tetragonal SrMg8Rh4 in I4/mmm
functional: r2SCAN
Re εr at 633 nm wavelength: -5.1
imaginary dielectric function ε2(633 nm): 13

zinc-blende CdTe in F-43m, Ag on Cd's site next to As on Te's site
functional: r2SCAN
E(d = 5.44 Å) − E(nearest pair) for q = -2 (lowest found): -0.28 eV

rhombohedral Ba3CaSi8 in R32
functional: r2SCAN
volume: 24.4 A^3/atom

tetragonal Tl5Te2I in I4/mcm
functional: r2SCAN+rVV10
energy above the ground-state hull: 0.0 meV/atom
cohesive energy of the solid: 2.73 eV per atom
ρ_calc: 8.49 g cm⁻³
ΔEf with SOC: -0.388 eV per atom
experiment: formation enthalpy = -301.1 kJ/mol (298 K, EMF)